First-principles data

With DFT-r2SCAN, we obtain for delafossite YCuO2 in R-3m a 4d orbital population per Y atom (occupied states) of 1.2, a DOS-weighted average of E − E_VBM over occupied Y 4d states of -3.80 eV, a 3d orbital population per Cu atom (occupied states) of 9.6, a DOS-weighted average of E − E_VBM over occupied Cu 3d states of -1.00 eV, a 2p orbital population per O atom (occupied states) of 5.0 and a DOS-weighted average of E − E_VBM over occupied O 2p states of -3.65 eV.
With DFT-r2SCAN, we obtain for Y3Co8Ga in R3m a 4d orbital population per Y atom (occupied states) of 2.4, an E_F-referenced center of mass of the occupied Y 4d partial DOS of -2.54 eV, a 3d orbital population per Co atom (occupied states) of 7.8, an E_F-referenced center of mass of the occupied Co 3d partial DOS of -2.45 eV, a 4s orbital population per Ga atom (occupied states) of 1.3 and an E_F-referenced center of mass of the occupied Ga 4s partial DOS of -6.85 eV.
Calculations on CaRhIrGa2 in I-4m2 with DFT-r2SCAN yield a 4d orbital population per Rh atom (occupied states) of 8.5, an E_F-referenced center of mass of the occupied Rh 4d partial DOS of -2.34 eV, a 5d orbital population per Ir atom (occupied states) of 8.2, an E_F-referenced center of mass of the occupied Ir 5d partial DOS of -2.56 eV, a 4s orbital population per Ga atom (occupied states) of 1.2 and an E_F-referenced center of mass of the occupied Ga 4s partial DOS of -7.04 eV.
Calculations on Ba2PtSn in P21/m with DFT-r2SCAN yield a 5p orbital population per Sn atom (occupied states) of 3.8 and an E_F-referenced center of mass of the occupied Sn 5p partial DOS of -1.91 eV.
Calculations on ScTiCo4Al2 in P4/mmm with DFT-r2SCAN yield a 3d orbital population per Sc atom (occupied states) of 2.1, an E_F-referenced center of mass of the occupied Sc 3d partial DOS of -2.21 eV, a 3d orbital population per Ti atom (occupied states) of 2.9, an E_F-referenced center of mass of the occupied Ti 3d partial DOS of -2.19 eV, a 3d orbital population per Co atom (occupied states) of 7.9 and an E_F-referenced center of mass of the occupied Co 3d partial DOS of -1.87 eV.
Calculations on Nb6CrRh in I4/mmm with DFT-r2SCAN yield a 4d orbital population per Nb atom (occupied states) of 4.2, an E_F-referenced center of mass of the occupied Nb 4d partial DOS of -2.10 eV, a 3d orbital population per Cr atom (occupied states) of 5.2, an E_F-referenced center of mass of the occupied Cr 3d partial DOS of -1.39 eV, a 4d orbital population per Rh atom (occupied states) of 8.1 and an E_F-referenced center of mass of the occupied Rh 4d partial DOS of -3.61 eV.
Calculations on K2SiO2(NH2)2 in P21/c with DFT-r2SCAN yield a 3p orbital population per K atom (occupied states) of 6.0, a DOS-weighted average of E − E_VBM over occupied K 3p states of -12.02 eV, a 3p orbital population per Si atom (occupied states) of 1.1, a DOS-weighted average of E − E_VBM over occupied Si 3p states of -3.69 eV, a 2p orbital population per O atom (occupied states) of 5.2 and a DOS-weighted average of E − E_VBM over occupied O 2p states of -1.35 eV.
Calculations on Ag2CuPdCl6 in P1 with r2SCAN+U+rVV10 yield a 4d orbital population per Ag atom (occupied states) of 9.9, a DOS-weighted average of E − E_VBM over occupied Ag 4d states of -2.05 eV, a 3d orbital population per Cu atom (occupied states) of 9.4, a DOS-weighted average of E − E_VBM over occupied Cu 3d states of -3.95 eV, a 4d orbital population per Pd atom (occupied states) of 8.8 and a DOS-weighted average of E − E_VBM over occupied Pd 4d states of -2.15 eV.
Calculations on Pb2AuUS5 in Cmc21 with r2SCAN+rVV10 yield a 5f orbital population per U atom (occupied states) of 2.8, a DOS-weighted average of E − E_VBM over occupied U 5f states of -1.33 eV, a 3p orbital population per S atom (occupied states) of 4.5 and a DOS-weighted average of E − E_VBM over occupied S 3p states of -2.91 eV.
Calculations on Tl5AsS4Cl2 in Amm2 with r2SCAN+rVV10 yield a 6s orbital population per Tl atom (occupied states) of 1.9, a DOS-weighted average of E − E_VBM over occupied Tl 6s states of -4.11 eV, a 6p orbital population per Tl atom (occupied states) of 0.9, a 4s orbital population per As atom (occupied states) of 1.4, a DOS-weighted average of E − E_VBM over occupied As 4s states of -13.05 eV and a 4p orbital population per As atom (occupied states) of 2.7.
With r2SCAN+rVV10, we obtain for FrKTe5 in Cm a 3p orbital population per K atom (occupied states) of 6.0, a DOS-weighted average of E − E_VBM over occupied K 3p states of -14.61 eV, a 5s orbital population per Te atom (occupied states) of 1.9, a DOS-weighted average of E − E_VBM over occupied Te 5s states of -11.00 eV, a 5p orbital population per Te atom (occupied states) of 4.3 and a DOS-weighted average of E − E_VBM over occupied Te 5p states of -2.49 eV.
With r2SCAN+rVV10, we obtain for Ra2OI2 in Ibam a 2p orbital population per O atom (occupied states) of 5.5, a DOS-weighted average of E − E_VBM over occupied O 2p states of -0.40 eV, a 5p orbital population per I atom (occupied states) of 5.7 and a DOS-weighted average of E − E_VBM over occupied I 5p states of -1.67 eV.